First-principles data

crystal  symmetry  case  method  remark  result
Al2 In1 N3  P3m1, No. 156  -  GW (G0W0@PBE)  -  calculated VBM–CBM gap 2.26 eV
SrSiN2  P21/c  -  r²SCAN  -  ΔHf -1.39 eV atom⁻¹
S1 Te1 Ti1  P3m1, No. 156  -  vdW-DF3-opt2  -  net magnetization 0.00 μB/atom
NaCl-type ScSe  -  -  PBEsol  without LO-TO splitting  highest optical phonon frequency at Γ 246 cm⁻¹
Ca1 Ni1 O6 Se2  P21/c, No. 14  -  r2SCAN+U  -  volume per atom 12.7 Å³/atom
Ca2 Hg1 Sb2  Cmc21, No. 36  -  HSE06  -  volume per atom 29.7 Å³/atom
Al1 As1 In3 Sb3  R3m, No. 160  -  revPBE+D3(BJ)  doubtful: it includes the strain energy of another functional's geometry  ΔHf -0.02 eV atom⁻¹
NaMg2Sb2  P-3m1  no spin  r²SCAN  -  volumetric mass density 3.63 g/cm³; cohesion energy 2.38 eV atom⁻¹; density of states at the Fermi level 0.688 per eV per atom